crystal & symmetry & functional & remark & B/G & P-wave velocity VP [km s⁻¹] & vt [km s⁻¹] & vm [km s⁻¹] & Debye temperature TD [K] & κ_min [W m⁻¹ K⁻¹] \\
\hline
Ni6ZnAl8 & R-3 & r2SCAN & metallic, and in good metals electrons carry most of the heat & 1.56 & 7.17 & 4.21 & 4.67 & 584 & 1.5 \\
orthorhombic yttrium gallium germanide Y3Ga3Ge & No. 44 & r2SCAN & metallic, and in good metals electrons carry most of the heat & 1.39 & 5.13 & 3.11 & 3.44 & 363 & 0.79 \\
orthorhombic Fe-Zn compound FeZn5 & No. 65 & r2SCAN & metallic, and in good metals electrons carry most of the heat & 1.87 & 4.87 & 2.72 & 3.03 & 380 & 1.0 \\
monoclinic C24H28O11S2 & No. 5 & r²SCAN+rVV10 & - & 2.99 & 3.49 & 1.68 & 1.88 & 264 & 0.84 \\